Computed values

crystal & symmetry & case & theory & result \\
\hline
luzonite Ga3AlAs4 & P-43m & As on Al's site & HSE06 & transition level ε(2+/+) measured from the VBM 0.68 eV; transition level ε(2+/+) measured down from the CBM 0.98 eV; transition level ε(+/0) measured from the VBM 1.08 eV; transition level ε(+/0) measured down from the CBM 0.58 eV \\
CsGaTe2 & Ama2, orthorhombic & applied [100]–[001] shear of +1.5% & optB88-vdW & hole eff. mass (directional harmonic avg.) 0.927 mₑ \\
filled skutterudite PrRu4P12 & - & - & HSEsol & elastic stiffness coefficient c33 349 GPa; elastic stiffness coefficient c44 121 GPa; elastic stiffness coefficient c66 121 GPa \\
Ti2AlN & R-3m, rhombohedral & - & r²SCAN & density of states at the Fermi energy 0.44 per eV per atom \\